Computed values

Task: estimate the DFT (r2SCAN) result for the (111) surface plane of V₂₀PdSi₄C₇ [No. 35].
Answer: surface energy γ 2.68 J/m2

Q: What does DFT (r2SCAN) give for Tl2PbZrS4 [C2/c]?
A: The electronic contribution to the dielectric constant from r2SCAN is 9.36.

Q: What does WC give for BaLuO6Br [P312]?
A: The average volume per atom is 15.7 Å^3/atom.

Q: What does hybrid DFT (HSE06) give for Cs₂WO₃(SeO₃) [No. 62]?
A: The formation energy is -1.77 eV/atom.

Task: estimate the hybrid DFT (HSE06) result for LiPr₂SbO₆ [No. 14] (remark: 4f levels left out).
Answer: calculated band-gap energy 6.01 eV

Task: estimate the DFT (r2SCAN) result for TiTa₅Ir₂ [No. 115].
Answer: ρ × λ (worst axis) 16.5 ×10⁻¹⁶ Ω m²

Q: What does r2SCAN+rVV10 give for CsC3N3Se3 [C2/c]?
A: The formation energy is 0.12 eV/atom.

Q: What does DFT (PBEsol) give for Sc3PS2 [Immm]?
A: The formation energy is -1.92 eV/atom.

Task: estimate the DFT (r2SCAN) result for Ag₇O₈(NO₃) [No. 42].
Answer: reflectance at 450 nm 42 %, reflectance at 550 nm 42 %, reflectance at 633 nm 33 % and reflectance at 650 nm 30 %

Task: estimate the r2SCAN+rVV10 result for Cs₂Ag₂Ni(SCN)₆·2H₂O [No. 14].
Answer: electron effective mass along a direction 4° from the reciprocal axis c* 28 m₀

Task: estimate the DFT (r2SCAN) result for Ca₂Ti₇O₁₆ [No. 148].
Answer: Ca-projected ⟨ω_ph⟩ 218 cm^-1, Ti-projected ⟨ω_ph⟩ 298 cm^-1 and O-projected ⟨ω_ph⟩ 449 cm^-1

Task: estimate the r2SCAN+U result for BiMnO(PO4) [P21/c].
Answer: shear modulus of elasticity 40.3 GPa, Young modulus 103 GPa, negative ratio of transverse to axial strain 0.28, mass density 5.77 g/cc, bulk modulus 78.3 GPa and elastic anisotropy index Aᵁ 0.52